| compound | space group | case | theory | theoretical E_g (direct) [eV] |
|---|---|---|---|---|
| C4H8Cl2N8Zn | P2_1/c | under 3 GPa | DD-RSH-CAM | 7.596 |